First-principles data

We ran r²SCAN+U+rVV10 on CrBr2Cl (space group C2/m) and found that its hole mass within layers is 2.3 m_e, its hole density of states mass is 2.1 m_e, its effective density of valence states at 300 K is 7.7e+19 per cm³, its distance to the next valence band of its spin is 0.25 eV and its distance to the valence top of the other spin is 0.17 eV.

We ran r²SCAN+rVV10 on UI2Cl (space group Cmcm) and found that its hole mass within layers is 1.3 m_e, its hole density of states mass is 3.8 m_e, its effective density of valence states at 300 K is 1.9e+20 per cm³, its distance to the next valence band of its spin is 0.00 eV and its distance to the valence top of the other spin is 2.02 eV.

We ran r²SCAN+U+rVV10 on V3SIBr6 (space group Cm) and found that its hole mass within layers is 4.0 m_e, its hole density of states mass is 4.7 m_e, its effective density of valence states at 300 K is 2.5e+20 per cm³, its distance to the next valence band of its spin is 0.02 eV and its distance to the valence top of the other spin is 0.45 eV.

We ran r²SCAN+U+rVV10 on Hg3VS2F6 (space group C2/m) and found that its hole mass within layers is 3.4 m_e, its hole density of states mass is 4.8 m_e, its effective density of valence states at 300 K is 2.7e+20 per cm³, its distance to the next valence band of its spin is 1.22 eV and its distance to the valence top of the other spin is 1.24 eV.

We ran r²SCAN+U+rVV10 on MnAlCl6 (space group C2) and found that its hole mass within layers is 3.8 m_e, its hole density of states mass is 2.8 m_e, its effective density of valence states at 300 K is 1.1e+20 per cm³, its distance to the next valence band of its spin is 0.80 eV and its distance to the valence top of the other spin is 0.93 eV.

When Tl2Ni3F8 (space group C2/m) is calculated with r²SCAN+U, the hole mass within layers is 5.0 m_e, the hole density of states mass is 2.8 m_e, the effective density of valence states at 300 K is 1.2e+20 per cm³, the distance to the next valence band of its spin is 0.30 eV and the distance to the valence top of the other spin is 0.09 eV.